DFT results

Co2 Pd1 Pt1 [P4/mmm, tetragonal] was studied in r2SCAN, where its unit cell volume (4 atoms) equals 53.40 Å³ and its volume per atom equals 13.35 Å³.

Within HSE06, Li2SrNb2O7 [Cmcm] is found to have a unit cell volume (48 atoms) of 560.2 Å³.

PdAu2Bi4 [C2/m] was studied in r²SCAN+rVV10, where its unit cell volume (Z = 2) equals 359.4 Å³.

Within PBEsol, Al1 As4 Ga3 In1 Sb1 [Cm, monoclinic] is found to have a unit cell volume of 499.6 Å³ and a number of formula units Z of 2.

Within MACE-MPA-0 (machine-learned potential), Ge1 S4 Si1 [P1, triclinic] is found to have a unit cell volume (24 atoms) of 584.0 Å³.

Within r2SCAN, Ag1 As1 In2 S2 [I-4m2, tetragonal] is found to have a unit cell volume of 310.6 Å³ and a number of formula units Z of 2.

Hf2Ta2CN3 [P4mm] was studied in HSE06, where its unit cell volume equals 89.32 Å³, its number of atoms in the cell equals 8 and its volume per atom equals 11.17 Å³.

Within r2SCAN, Ag6 Ge2 Ni1 O6 [P-31m, trigonal] is found to have a unit cell volume (15 atoms) of 194.7 Å³.